{"compound": "Eu2HOBr", "space_group": "Cmme", "method": "DFT (r2SCAN)", "conventional cell volume (Z = 4) [Å³]": 419.2}